Calculated properties

[r2SCAN+SOC] zinc hydrazinecarboxylate (ZnC₂O₄N₄H₆) (Pc), conduction-band electrons: maximum power factor divided by relaxation time at 300 K = 7.7 ×10¹⁰ W/(m K² s), maximum power factor divided by relaxation time at 600 K = 14 ×10¹⁰ W/(m K² s), maximum power factor divided by relaxation time at 900 K = 17 ×10¹⁰ W/(m K² s)
[r2SCAN] CuAgAu (P21/m): principal EFG component Vzz at the Cu site = 1.62 ×10²¹ V/m², EFG asymmetry parameter η at the Cu site = 0.13, modulus of the copper nuclear quadrupole coupling e²Qq/h = 8.62 MHz, highest Cu NQR frequency = 4.32 MHz, principal EFG component Vzz at the Ag site = 1.12 ×10²¹ V/m²
[derived from G0W0 from HSE06] Hg₃Se₂F₂ (I2₁3): one-shot GW bandgap correction ΔEg on top of HSE06 = 0.61 eV
[r2SCAN with HSE06 band edges] BaAs2O6 (C2/c), interstitial O: zero-phonon line (ZPL) for electron capture at q = -1 = 2.52 eV, Franck–Condon shift for electron capture at charge -1 = 1.66 eV, average phonon energy for electron capture in charge state -1 = 53 meV, lower limit of the Huang-Rhys parameter for electron capture at q = -1 = 31.0, classical barrier for nonradiative electron capture in the -1 charge state = 0.11 eV, luminescence band maximum for radiative capture of an electron by the defect with charge -1 = 0.86 eV